DFT results

DFT-r2SCAN predicts that orthorhombic La3O4Br in Cmcm (at T = 300 K) has a median phonon mean free path for heat conduction of 11 nm, a median velocity of the phonons responsible for heat conduction of 2.0 km/s and a median lifetime of heat-carrying phonons of 6.5 ps. DFT-r2SCAN gives the 119Sn Mössbauer spectrum of tetragonal SnZnLaH in P4/nmm an isomer shift at Sn nuclei (CaSnO3 or SnO2 standard) of 1.86 mm/s, a Sn Mössbauer ΔEQ of -0.36 mm/s, an electric field gradient Vzz at Sn of 4.35 ×10²¹ V/m² and an electric field gradient asymmetry η at the tin nucleus of 0.00. DFT-r2SCAN gives tetragonal Zn2PdCo in P4/mmm a maximum spin moment within an atomic sphere of 1.73 μ_B. DFT-PBEsol predicts that tetragonal AgPtZr4 in P4/mmm has a minimum optical phonon frequency ω_min at the Γ point (imaginary modes negative) of 73.61 cm-1. DFT-r2SCAN predicts that rhombohedral Pu3CeNa4S8 in R-3m has an average QTAIM charge of Na of 0.87 e, an average QTAIM charge of Ce of 1.87 e, an average QTAIM charge of Pu of 1.82 e and an average QTAIM charge of S of -1.35 e. PET-MAD-S 1.6+D3(BJ) (machine-learned potential) gives orthorhombic ZnHgSTe in I2_12_12_1 a minimum optical phonon frequency ω_min at the Γ point (imaginary modes negative) of 34.24 cm-1, a mean κ_lat (T = 300 K) of 1.351 W/m·K and an average lattice thermal conductivity of the isotopically pure crystal at 300 K of 1.362 W/m·K. SOGGA gives Cd_Mg^{0} in orthorhombic ordered Mg0.5Cd0.5S in Pmc2_1 (periodic cell with 32 atoms) a calculated largest Eg near the Fermi energy of 1.963 eV and a calculated HOMO-LUMO energy gap ΔEHL of 1.963 eV. r2SCAN+rVV10 shifted to the HSE06 gap gives rhombohedral Ce3LaCs4S8 in R-3m an ordinary index no at 589 nm (E ⊥ c) of 2.09 and a refractive index n in the crystallographic c direction at λ = 589 nm of 2.01. r2SCAN+rVV10 gives monoclinic Bi4PtRh in P2_1/c a spectral extent of optical hyperbolicity of 0.00 eV and an average interband ε₂ between 800 and 2500 nm of 40. r2SCAN+SOC gives Cu9SbAs2S12 in I-42m a density of states within about 0.4 eV of the Fermi energy of 0.206 states/eV per atom. DFT-r2SCAN gives tetragonal Fe3NbTi2 in P4/mmm a total magnetic moment per atom of 0.34 μ_B/atom. DFT-r2SCAN gives triclinic PtNi7Si8 in P-1 a C44 of 125 GPa, a C55 of 115 GPa, a C66 of 84.8 GPa, a C14 of 0.2 GPa, a C15 of 0.2 GPa and a C16 of 13.6 GPa.